Computed values

Compound	Symmetry	Functional	Calculated minimum direct band gap [eV]
Cr4InNaS8	F-43m	HSE	1.90